## PbAuO2Br (space group Cmcm)
r2SCANh results
conventional cell volume: 411.8 Å³
number of atoms in the cell: 20

## LTO La2NiO4
r2SCAN+U results
cell volume (28 atoms): 382.2 Å³

## HfMoB4 (space group Immm)
optB86b-vdW results
cell volume V: 111.5 Å³
number of formula units Z: 2
volume per atom: 9.288 Å³

## Y3GaC (space group Pm-3m)
HSE03 results
volume of the conventional unit cell: 114.4 Å³
number of formula units Z: 1